Computed values

Within r2SCAN meta-GGA, MgMn5Pd6 (space group Cmmm, orthorhombic) is found to have a ΔE_hull of 15 meV per atom, an E_coh of 4.10 eV atom⁻¹, an electronic density of states at the Fermi level N(EF) of 0.15 per eV per atom, a γ_bare of 4.3 mJ/(mol K²) and a density of 8.71 g cm⁻³.